Calculated properties

Within GW (G₀W₀@HSE06), W2CrSe4Te2 (P3m1, trigonal) (remark: not the ground state; doubtful: the differences between the cells may be largely numerical noise or rounding) is found to have a calculated minimum direct energy gap of 0.827 eV.

The (0 1 0) facet of beta-UCdO4 (10.6 Å film) was studied in HSE, where its calculated minimum direct energy gap equals 3.809 eV.

ordered WSe0.5STe0.5 (Cm, monoclinic) (+1% uniaxial strain along [001]) was studied in r²SCAN, where its calculated minimum direct energy gap equals 0.661 eV.

Within rMS-RPBEl, ordered SrPb2O2Br0.5Cl1.5 (P1, triclinic) is found to have a calculated minimum direct energy gap of 2.675 eV.

Within HSEsol, Cs4NiPtSe4 (Cm, monoclinic) is found to have a calculated minimum direct energy gap of 2.322 eV.

Within LAK, ordered LiNbSe1.5S0.5 (P3m1, trigonal) (-1.5% uniaxial strain along [11-20]) is found to have a calculated minimum direct energy gap of 1.341 eV.

MgZrIrIn (F-43m, cubic) was studied in r²SCAN, where its calculated minimum direct energy gap equals 1.529 eV.

chalcopyrite cadmium tin phosphide (I-42d, tetragonal) was studied in HSE03, where its calculated minimum direct energy gap equals 0.995 eV. In the lab, it shows a band gap of 1.17 eV (chalcopyrite, direct, lowest interband transition A).

Within HISS, LiScSTe (P3m1, trigonal) is found to have a calculated minimum direct energy gap of 2.707 eV, a direction-averaged hole mass mh (harmonic mean) of 0.336 m₀, a modulus of rigidity (Hill average) of 18.59 GPa, a Young's modulus E in the Hill approximation of 49.36 GPa, an elastic constant C11 of 96.79 GPa and an elastic constant C12 of 30.74 GPa.

PbCd2S3 (Imm2) (+3% uniaxial strain along [001]) was studied in HISS, where its calculated minimum direct energy gap equals 2.819 eV.

Within SCAN0, rock-salt CdS (Fm-3m) (-1% biaxial strain in the (001) plane) is found to have a calculated minimum direct energy gap of 3.784 eV. Experiment gives unstrained CdS (hexagonal, P63mc) a band gap of 2.42 eV.

Ba3SrTa2O9 (P-3m1, trigonal) (-1% biaxial strain in the (0001) plane) was studied in HSE12s, where its calculated minimum direct energy gap equals 5.341 eV.